DFT results

According to r²SCAN+rVV10, Ga2Ba2As2P (C2/m) has an interband imaginary permittivity ε″ at 3 eV of 12 and an interband imaginary permittivity ε″ at 5 eV of 11.